First-principles data

Formula  Symmetry  Method  Electrons per atom (filled shells, Se 4p)  Band centre from the Fermi level (filled shells, Se 4p) [eV]
SnAsSe3  P63mc  r2SCAN+rVV10  4.3  -3.26